Formula; Space group; Functional; Result
NiSbZn; F-43m; DFT (r2SCAN); "conventional cell volume (12 atoms) 203.5 Å³; volume per atom 16.96 Å³"
CHf2N; P4/mmm; MS2; "cell volume 47.23 Å³; number of formula units Z 1; volume per atom 11.81 Å³"
Mo2Ni3P; P63/mmc; DFT (r2SCAN); "unit cell volume 141.8 Å³; number of formula units Z 2; volume per atom 11.82 Å³"
NNb; Fm-3m; DFT (r2SCAN); unit cell volume (8 atoms) 85.86 Å³
Sc2PtCd; Fm-3m; DFT (r2SCAN); "unit cell volume (16 atoms) 309.6 Å³; volume per atom 19.35 Å³"
Hf3P4Sb2Sr3; P-1; WC; "unit-cell volume (12 atoms) 289.7 Å³; volume per atom 24.14 Å³"
Ge15O48Sn8V; P1; DFT (r2SCAN); "unit cell volume 960.5 Å³; number of atoms in the cell 72"
Cs2Rh3Nb3Te12; Pm; r²SCAN+rVV10; "conventional cell volume 684.8 Å³; number of formula units Z 1; volume per atom 34.24 Å³"
PdCu; R-3m; hybrid DFT (HSE06); volume of the unit cell (hexagonal axes, 6 atoms) 81.07 Å³
TaTi3Te8; P-3m1; DFT-LDA; "cell volume 296.7 Å³; number of formula units Z 1"
Zr3PbN; Cmcm; DFT (r2SCAN); "cell volume V 378.2 Å³; number of formula units Z 4"
AgCu4In; Cmmm; hybrid DFT (HSE06); "unit cell volume 173.7 Å³; number of formula units Z 2; volume per atom 14.47 Å³"
Ba4B11O20F; Cmc21; r²SCAN0; unit cell volume (Z = 4) 1725 Å³
AsBa2I; R-3m; SOGGA; "conventional cell volume (hexagonal axes) 475.9 Å³; number of atoms in the cell 12"
ClF3O; I-4; r²SCAN+rVV10; unit cell volume (Z = 8) 583.6 Å³
InO6RuSr3; R-3c; DFT (r2SCAN); volume of the conventional unit cell (hexagonal axes, Z = 6) 927.3 Å³